We ran HSE06 with spin–orbit coupling on mobile electrons in Cd3BeSe4 (P-43m) and found that its thermoelectric power (TEP) at 300 K with doping of 1e+18 per cubic centimetre is -251 μV/K, its thermoelectric power (TEP) at 300 K with doping of 1e+19 per cubic centimetre is -92 μV/K and its thermoelectric power (TEP) at 300 K with doping of 1e+20 per cubic centimetre is -24 μV/K.